Calculated properties

Task: estimate the GGA-PBEsol result for the potassium lithium arsenide K2LiAs (R3m, No. 160).
Answer: unit cell volume (hexagonal axes) 358.9 Å³ and number of atoms in the cell 12

Q: What does r²SCAN give for LaRuSn3 intermetallic (I4mm, No. 107)?
A: The cell volume (10 atoms) is 251.6 Å³.

Q: What does r²SCAN give for the beryllium zirconium telluride BeZrTe (P-3m1, No. 164)?
A: The unit-cell volume (Z = 2) is 129.1 Å³.

Task: estimate the rVV10 result for the cesium mercury tin sulfide Cs2HgSn3S8 (P2_12_12_1, No. 19).
Answer: unit cell volume 1708 Å³ and number of atoms in the cell 56

Task: estimate the PET-OMat-S+D3(BJ) (machine-learned potential) result for PbSiC2 (P3m1).
Answer: volume of the unit cell 56.17 Å³ and number of formula units Z 1

Task: estimate the r²SCAN result for the europium magnesium zinc arsenide EuMgZnAs2 (P3m1, No. 156).
Answer: volume of the conventional unit cell 114.3 Å³, number of formula units Z 1 and volume per atom 22.86 Å³

Q: What does HSE give for K2ZnTe2 (Ibam)?
A: The unit cell volume is 724.8 Å³, the number of formula units Z is 4 and the volume per atom is 36.24 Å³.

Task: estimate the r²SCAN result for the lanthanum ruthenium gallium oxide La2RuGaO6 (I4/m, No. 87).
Answer: cell volume 242.9 Å³ and number of formula units Z 2

Q: What does PBEsol+D3(BJ) give for the indium gallium sulfide InGaS2 (R3m, No. 160)?
A: The cell volume (hexagonal axes) is 267.6 Å³ and the number of formula units Z is 3.

Task: estimate the HSE result for CsBaBr3 (I4/mcm).
Answer: cell volume V (20 atoms) 936.2 Å³ and volume per atom 46.81 Å³

Q: What does r2SCANh give for rock-salt NbC?
A: The unit cell volume (Z = 4) is 89.36 Å³.

Q: What does r2SCAN+rVV10 give for Sr2PtGaGe2 (P-6m2)?
A: The unit cell volume (Z = 1) is 146.4 Å³.

Task: estimate the PET-OMAD-S (machine-learned potential) result for CdMgSTe (I-4m2, No. 119).
Answer: unit cell volume 363.2 Å³, number of atoms in the cell 16 and volume per atom 22.70 Å³

Task: estimate the r2SCAN+rVV10 result for the scandium titanium nitride Sc5Ti3N8 (R-3m, No. 166).
Answer: cell volume V (hexagonal axes) 503.0 Å³ and number of formula units Z 3

Q: What does r²SCAN give for Au2AgSn4 (R-3m)?
A: The unit cell volume (hexagonal axes) is 504.0 Å³ and the number of atoms in the cell is 21.

Q: What does r2SCAN+D4 give for La3CuO2S3 (Pnma, No. 62)?
A: The unit cell volume is 688.3 Å³ and the number of atoms in the cell is 36.

Task: estimate the r²SCAN result for Au2InBi intermetallic (Pmmm, No. 47).
Answer: conventional cell volume 97.58 Å³ and number of atoms in the cell 4

Task: estimate the PET-MAD-S 1.6 (machine-learned potential) result for the hafnium titanium nitride HfTi5N6 (P-6m2, No. 187).
Answer: unit cell volume 117.9 Å³ and number of formula units Z 1

Task: estimate the r²SCAN result for Mg3Cd (P63/mmc).
Answer: cell volume V 169.7 Å³ and number of formula units Z 2

Q: What does r²SCAN give for B1 SrSe?
A: The volume of the conventional unit cell (8 atoms) is 247.4 Å³.

Task: estimate the GGA-PBEsol result for the tantalum vanadium carbide Ta2VC3 (C2/c, No. 15).
Answer: unit cell volume (Z = 4) 248.6 Å³ and volume per atom 10.36 Å³

Task: estimate the GGA-PBEsol result for Zr4AuAg intermetallic (P4/mmm, No. 123).
Answer: cell volume V 123.1 Å³ and number of formula units Z 1

Task: estimate the r2SCAN+U result for RbMgPuBr6 (P-31c).
Answer: unit cell volume 684.5 Å³ and number of atoms in the cell 18

Task: estimate the r2SCAN+rVV10 result for C12H12O2 (P2_1/c, No. 14).
Answer: conventional cell volume (52 atoms) 438.9 Å³ and volume per atom 8.440 Å³